Computed values

When BiTeCl [P63mc] is calculated with HSEsol, the cell volume V (Z = 2) is 197.5 Å³ and the volume per atom is 32.92 Å³. When periclase (magnesia) is calculated with DFT-PBE, the unit-cell volume (Z = 4) is 76.96 Å³.